Calculated properties

1. copper zinc aluminum selenide CuZn2AlSe4 (I-42m): r2SCAN's harmonic phonons, and in part a learned potential's expansion of a structure that it relaxed and DFT didn't band-gap ZPR with r2SCAN phonons -81 meV, band gap renormalization at 300 K relative to the static lattice (r2SCAN phonons) -152 meV, temperature derivative of the energy gap at T ≈ 300 K, with r²SCAN phonons -0.369 meV/K